{"compound": "cubic HfOS", "space_group": "No. 198", "method": "HISS", "calculated band gap by HISS [eV]": 4.57, "calculated excess of the least direct gap over the band gap by HISS [eV]": 0.82}